Computed values

crystal & space group & case & functional & electronic heat capacity coefficient γ [mJ/(mol K²)] \\
\hline
tetragonal TaNbN & P4/nmm & - & PBEsol+DMFT & 4.065 \\
trigonal Ni$_{2}$Ga$_{2}$Sn & P$\bar{3}$m1 & - & PBEsol+DMFT & 3.270 \\
tetragonal MgTi$_{2}$Sn & P4/mmm & - & PBEsol+DMFT & 14.380 \\
cubic TiAl$_{3}$ & - & - & PBEsol+DMFT & 6.080 \\
delta-Ni$_{5}$Ga$_{3}$ & - & - & PBEsol+DMFT & 12.640 \\
hexagonal CrW$_{3}$C$_{2}$N$_{2}$ & P$\bar{6}$m2 & - & PBEsol+DMFT & 10.144 \\
cubic VMnFeGa & F$\bar{4}$3m & +3.6% axial strain in the [111] direction & PBEsol+DMFT & 18.932 \\
monoclinic IrCo$_{4}$Ni & C2 & - & PBEsol+DMFT & 61.02 \\
γ''-NbNi$_{3}$ & - & - & PBEsol+DMFT & 4.564 \\
(101)-oriented tetragonal NiAuSn$_{4}$ surface & P4/mmm & 3.7 Å thin film & PBEsol+DMFT & 7.656 \\
(100)-oriented tetragonal MnCu$_{4}$S$_{5}$ surface & I$\bar{4}$ & 8.1 Å thin film & PBEsol+DMFT & 18.51 \\
tetragonal ScCr$_{4}$C$_{4}$ & I4/m & - & PBEsol+DMFT & 21.708 \\